1. AgIn4SnS8 (R3m): r2SCAN centroid of the occupied Sn 5s PDOS (EF = 0) -7.31 eV, number of 5p electrons per tin atom in filled states 1.8, number of 3p electrons per sulfur atom in filled states 4.7, centroid of the occupied S 3p PDOS (EF = 0) -4.01 eV
2. Sn4PSe3 (P2/c): r2SCAN+rVV10 centroid of the occupied Se 4p PDOS (EF = 0) -3.44 eV
3. La4BiAsSe2 (P2/m): r2SCAN+rVV10 centroid of the occupied Se 4p PDOS (EF = 0) -4.26 eV
4. KCuPuTeS2 (P21/m): r2SCAN+rVV10 centroid of the occupied S 3p PDOS (EF = 0) -2.93 eV
5. Y6GeSe3S2 (C2/m): r2SCAN centroid of the occupied Se 4p PDOS (EF = 0) -4.91 eV, number of 3p electrons per sulfur atom in filled states 4.6, centroid of the occupied S 3p PDOS (EF = 0) -5.52 eV
6. La4Sb2AsP (P2/m): r2SCAN+rVV10 centroid of the occupied P 3p PDOS (EF = 0) -1.90 eV
7. Eu11Zn6Sb12 (C2/m): r2SCAN+rVV10 centroid of the occupied Sb 5s PDOS (EF = 0) -9.64 eV, number of 5p electrons per antimony atom in filled states 3.9, centroid of the occupied Sb 5p PDOS (EF = 0) -2.69 eV
8. La6Ge2SbTe3 (C2/m): r2SCAN+rVV10 centroid of the occupied Te 5s PDOS (EF = 0) -11.72 eV, number of 5p electrons per tellurium atom in filled states 4.5, centroid of the occupied Te 5p PDOS (EF = 0) -3.46 eV